Calculated properties

r2SCAN+rVV10 with HSE06 band edges run on ZnSnF₆(011̄2) (R3̄)/AgGaTe₂(101) (I4̄2d) interface finished: ΔEv (ZnSnF₆ relative to AgGaTe₂) = -5.47 eV, ΔEc (ZnSnF₆ relative to AgGaTe₂) = -0.20 eV
r2SCAN+rVV10 run on Bi2 Cd1 S4 (Fd3̄m, No. 227) finished: bulk elastic modulus = 65 GPa
r²SCAN run on Co1 Ir1 Rh1 Ti1 (Pmmm, No. 47) (remark: metallic, and in good metals electrons carry most of the heat) finished: Pugh ratio (K/G) = 2.00, compressional wave velocity = 5.64 km s⁻¹, transverse sound velocity = 3.09 km s⁻¹, mean sound velocity vm = 3.44 km s⁻¹, Debye characteristic temperature = 431 K, amorphous limit of the lattice thermal conductivity = 1.2 W m⁻¹ K⁻¹
r²SCAN run on Ag1 Au7 Ga2 Sb2 (I4/mmm, No. 139) finished: average Bader volume per Ag atom = 15.5 Å3, average Bader volume per Au atom = 22.0 Å3, average Bader volume per Ga atom = 17.6 Å3, average Bader volume per Sb atom = 25.0 Å3
r2SCAN+rVV10 run on Ag2 Mg1 Se4 Si1 (I4̄2m, No. 121) finished: energy above the convex hull = 55 meV atom⁻¹, cohesive energy per atom = 3.55 eV per atom, volumetric mass density = 4.89 g/cm^3
HSE06 run on (110) Ag1 Au3 Sn1 surface (C2/c, No. 15), film thickness 9.1 Å finished: D(E) averaged from about 0.2 eV below to about 0.2 eV above EF = 0.226 states/eV per atom
r²SCAN run on Rh9 Sr2 Y1 (R3̄m, No. 166) finished: modulus of rigidity = 49.7 GPa, E-modulus = 134 GPa, transverse contraction ratio = 0.34, volumetric mass density = 9.22 g/cm^3, hydrostatic bulk modulus = 143 GPa, universal anisotropy factor AU = 0.77
r2SCAN+U run on Ca1 Fe2 O4 (Pmmn, No. 59) finished: calculated band gap Eg = 1.55 eV [measured: Ca1 Fe2 O4 (orthorhombic, Pnma): band gap = 1.9 eV]
r2SCAN with HSE06 band edges run on YScO2(O2) (Cm), Cl on O's site, site 2a at 0.78 0 0.66, in equilibrium with the phases into which the crystal would decompose finished: formation energy (charge +1, Fermi level at VBM) = 1.62 eV, formation energy (charge 0, Fermi level at VBM) = 4.07 eV, formation energy (charge -1, Fermi level at VBM) = 6.16 eV
r²SCAN run on F12 In3 Rb1 Tl2 (R3̄m, No. 166) finished: mean atomic volume = 18.6 A^3/atom
r²SCAN run on As1 Au1 La1 O1 (P4/nmm, No. 129) finished: E_f = -1.83 eV per atom
r2SCAN+rVV10 run on C1 Cl6 Y4 (Pbam, No. 55) finished: Fermi-level density of states = 0.31 per eV per atom
r²SCAN run on (001) Sn2 Tm1 Zn1 surface (P4/nmm, No. 129), outermost layer a half layer of Sn, subsurface Tm finished: work function = 4.23 eV
r2SCAN with HSE06 band edges run on Al2 Ca4 O11 Si2 (C2, No. 5), missing O atom, crystallographic site 4c, frac. coords. [0.22, 0.23, 0.99] (remark: further charges may be stable) finished: number of unpaired electrons (q = +2) = 0.00, number of unpaired electrons (q = +1) = 1, number of unpaired electrons (q = 0) = 0.00
GGA-PBEsol run on Bi2 Ni1 Pt1 (P3̄m1, No. 164) finished: lowest zone-centre optic mode frequency (negative when imaginary) = 92.49 cm^-1
r²SCAN run on Co1 Cr1 Rh6 (P4/mmm, No. 123), neutral missing Cr atom, Cr-rich conditions finished: formation energy without structural relaxation = 2.71 eV, ΔM_tot = 2.2 μ_B
r²SCAN run on Ba3Bi2ScO9 (P-3m1) finished: shortest Sc–O bond length = 2.10 Å, shortest Bi–O bond length = 2.11 Å, shortest Ba–O bond length = 2.98 Å
r²SCAN run on Au4 Ca1 Mg1 Y2 (R3̄m, No. 166) finished: mean atomic volume = 21.7 A^3/atom
LDA run on Sc2Ge2O7 (C2/m), at 9 GPa (remark: doubtful) finished: directionally averaged hole effective mass (harmonic mean) = 1.549 mₑ
r2SCAN+rVV10 run on C₈H₅KO₄ (Pca2₁, No. 29) finished: K-projected mean phonon frequency = 124 cm^-1, H-projected mean phonon frequency = 1648 cm^-1, C-projected mean phonon frequency = 890 cm^-1, O-projected mean phonon frequency = 490 cm^-1
HSE06 run on Cu3 O6 Pt1 (R3, No. 146) finished: size of the largest magnetic moment inside any copper atomic sphere = 1.03 μ_B, size of the largest magnetic moment inside any oxygen atomic sphere = 0.34 μ_B
GGA-PBEsol run on Ca2 Ga1 Nb1 O6 (I4/m, No. 87) finished: lowest zone-centre optic mode frequency (negative when imaginary) = -129.2 cm^-1, orientationally averaged electronic relative permittivity εr,∞ = 4.847, polarization-averaged long-wavelength refractive index = 2.201, ne − no = 0.027
r²SCAN run on Ag2 In6 Sn1 (C2/m, No. 12) finished: interband part of Im ε(ω) at a photon energy of 3 eV = 7.9, interband part of Im ε(ω) at a photon energy of 5 eV = 1.8
r2SCAN+rVV10 shifted to the HSE06 gap run on Cs3 O2 Pt1 (Pnnm, No. 58) finished: refractive index at 589 nm for light polarized along a = 1.86, refractive index along the b axis at 589 nm = 1.98, index of refraction for c-polarized light (589 nm) = 1.89
r2SCAN+U+rVV10 run on Cl6 Ti1 U1 (C2/m, No. 12) finished: Vzz(Ti) = -4.86 ×10²¹ V/m², electric field gradient asymmetry η at the titanium nucleus = 0.44, Ti quadrupolar coupling constant CQ (absolute value) = 29.0 MHz, highest NQR transition frequency for Ti = 6.10 MHz
r2SCAN+rVV10 run on Cd(101̄0) (P6₃/mmc)/SrGa₄O₇(100) (C2/c) junction finished: closest atomic contact across the interface = 2.19 Å, interfacial dipole shift = -1.36 eV
r²SCAN run on Mg2 Pt9 Y1 (P4/mmm, No. 123), Cu atom occupying a Mg lattice site, substitution level 1/4 finished: D(E) averaged from about 0.4 eV below to about 0.4 eV above EF = 0.763 states/eV per atom
r²SCAN run on Al1 Pd5 (P6̄2m, No. 189) finished: L* (CIELAB colour) = 82, a* = 0.00, color parameter b* = 3, C* = 3
perturbation theory (r2SCAN) run on Au1 Ga1 Te2 (Ibam, No. 72), temperature: 600, bands: hse06, carriers: electrons, doping: 19 finished: high-frequency dielectric constant used as input to AMSET = 9.4
r2SCAN+U+rVV10 run on Cl14 Cs6 Mn3 (P3, No. 143) finished: asymptotic Curie temperature = -0.48 K
TASK run on CdMg2Zn2Se5 (R3m) finished: electron effective mass m* = 0.20 mₑ
r2SCAN with HSE06's shift run on a-Al₂O₃–MgO–SiO₂–CaO (37.9 mol% Al₂O₃, 29 mol% MgO, 24.8 mol% SiO₂, 8.3 mol% CaO) (remark: a learned potential made the glass) finished: calculated E_Tauc = 5.644 eV, refractive index at 633 nm = 1.640